First-principles data

Compound, Symmetry, Theory, Saturation magnetic polarisation Js [T], DOS spin polarization at EF [%]
HfV4Mo, F-43m, DFT (r2SCAN), 0.053, -21